DFT results

ScTe2 (P-3m1, #164)
functional: r2SCAN+rVV10
total spin moment: 0.00 μB/formula unit

BaBiSb2 (P4/mmm)
functional: r2SCAN+rVV10
total spin moment: 0.00 μB/formula unit

CrNi2Pd (P4/mmm, #123)
functional: DFT (LDA)
total spin moment: 2.22 μB/formula unit

LiCuFe2Se4 (I-4)
functional: r2SCAN+rVV10
total spin moment: 0.00 μB/formula unit

OsS2Br12 (C2/m, #12)
functional: vdW-DF-C09
remark: another spin order may be lower
total spin moment: 2.00 μB/formula unit

CsRb(SH)2 (I4/m, #87)
functional: r2SCAN+rVV10
total spin moment: 0.00 μB/formula unit

FePt (R-3m)
functional: r2SCAN+SOC
total spin moment: 3.38 μB/formula unit

Rb2Na9LiO6 (P-4m2, #115)
functional: DFT (r2SCAN)
total spin moment: 0.00 μB/formula unit

BaOsIrP2 (I-4m2, #119)
functional: DFT (r2SCAN)
total spin moment: 0.00 μB/formula unit

NbRhPd2 (I4/mmm)
functional: DFT (r2SCAN)
total spin moment: 0.00 μB/formula unit

Ni3(PO4)2·8H2O (C2/m)
functional: r2SCAN+U+rVV10
total spin moment: 0.00 μB/formula unit

EuIr2Si2 (I4/mmm, #139)
functional: DFT (LDA)
remark: in its own antiferromagnetic order
total spin moment: 0.00 μB/formula unit

TiRuFeAl (F-43m, #216)
functional: LDA+SOC
remark: other calculations of this phase find no net moment
total spin moment: 0.67 μB/formula unit

Li2ReNi3O8 (R-3m)
functional: PBE+U
remark: another spin order may be lower
total spin moment: 5.00 μB/formula unit

Hf2CSb (P63/mmc)
functional: DFT (r2SCAN)
total spin moment: 0.00 μB/formula unit

InGe3N5 (Pca2_1, #29)
functional: DFT (r2SCAN)
total spin moment: 0.00 μB/formula unit

K2Ti7Cr2O19 (C2/m, #12)
functional: PBE+U
remark: another spin order may be lower
total spin moment: 3.99 μB/formula unit

BaZnAl4Si2 (R3m, #160)
functional: DFT (r2SCAN)
total spin moment: 0.00 μB/formula unit

Ba4Sr7GaSb9 (Iba2, #45)
functional: r2SCAN+rVV10
total spin moment: 0.00 μB/formula unit

In4GeSe4 (Pa-3, #205)
functional: r2SCAN+rVV10
total spin moment: 0.00 μB/formula unit

Co4Pd3Cu (Immm, #71)
functional: DFT (r2SCAN)
remark: another spin order may be lower
total spin moment: 8.52 μB/formula unit

manganese trifluoride (I4_1/a, #88)
functional: r2SCAN+U
total spin moment: 4.0 μB/formula unit

Lu2Ni3ZnSi4 (Ibam, #72)
functional: DFT (PBE)
total spin moment: 0.00 μB/formula unit

UTa4N4 (I4/m, #87)
functional: DFT (r2SCAN)
total spin moment: 0.00 μB/formula unit